SrMg2Bi2 (P-3m1), interstitial Bi; r2SCAN+rVV10 with HSE06 band edges; ε(+3/+2) − Ev: 0.20 eV; Ec − ε(+3/+2): 0.93 eV; ε(+2/+1) − Ev: 0.39 eV; Ec − ε(+2/+1): 0.73 eV
In2AsP (I-42d), As_In; r2SCAN+rVV10 with HSE06 band edges; ε(+2/+1) − Ev: 0.33 eV; Ec − ε(+2/+1): 0.58 eV; ε(+1/0) − Ev: 0.68 eV; Ec − ε(+1/0): 0.22 eV
RhF3 (R-3c), S_F; r2SCAN with HSE06 band edges; ε(0/-1) − Ev: 2.85 eV
β-MgMoO4, Cl_O, 8j, frac. coords. 0.14 0.36 0.61; r2SCAN with HSE06 band edges; ε(+1/0) − Ev: 3.34 eV; Ec − ε(+1/0): 1.86 eV; ε(0/-1) − Ev: 4.65 eV; Ec − ε(0/-1): 0.55 eV
Mg3Sb2 (P-3m1), O_Sb; DD-RSH-CAM; ε(+1/0) − Ev: 0.62 eV; Ec − ε(+1/0): 0.00 eV
MgZn2N2 (P-3m1), Li_Zn; r2SCAN with HSE06 band edges; ε(0/-1) − Ev: 0.01 eV; Ec − ε(0/-1): 1.44 eV
BaMg2P2 (P-3m1), Ba_i; r2SCAN+rVV10 with HSE06 band edges (remark: further charges may be stable); ε(+2/+1) − Ev: 1.68 eV; Ec − ε(+2/+1): 0.11 eV; ε(+1/0) − Ev: 1.76 eV; Ec − ε(+1/0): 0.03 eV
Ca2(Se2O5)(SeO3) (P-1), Va_O, crystallographic site 2i, (x, y, z) = (0.25, 0.07, 0.96); r2SCAN with HSE06 band edges (remark: further charges may be stable); ε(+2/+1) − Ev: 1.32 eV; Ec − ε(+2/+1): 3.61 eV; ε(+1/0) − Ev: 2.07 eV; Ec − ε(+1/0): 2.86 eV